* AgIn3Pt2Y3 (#189): DFT-r2SCAN shear elastic modulus 45.6 GPa, Young's modulus E 118 GPa, Poisson ratio 0.30, theoretical density 9.30 g cm⁻³, bulk modulus 97.9 GPa, universal elastic anisotropy index 0.70
* KN18Si6TaW6 (#12): DFT-r2SCAN shear elastic modulus 73 GPa, Young's modulus E 186 GPa
* LiMgSc3V2N6 (R3m): DFT-r2SCAN shear elastic modulus 141 GPa, Young's modulus E 341 GPa
* Cu3GeMg2 (#194): DFT-r2SCAN shear elastic modulus 63.3 GPa, Young's modulus E 158 GPa, Poisson ratio 0.25, theoretical density 5.96 g cm⁻³, bulk modulus 104 GPa, universal elastic anisotropy index 0.06
* YPt2Sn (P63/mmc): DFT-r2SCAN shear elastic modulus 55 GPa, Young's modulus E 145 GPa
* AsCaRh6Si3 (#187): DFT-r2SCAN shear elastic modulus 87 GPa, Young's modulus E 228 GPa
* OTi2 (#60): DFT-r2SCAN shear elastic modulus 123 GPa, Young's modulus E 305 GPa
* As4La2Ni3Rh (#115): DFT-r2SCAN shear elastic modulus 56.1 GPa, Young's modulus E 146 GPa, Poisson ratio 0.30, theoretical density 8.15 g cm⁻³, bulk modulus 125 GPa, universal elastic anisotropy index 0.36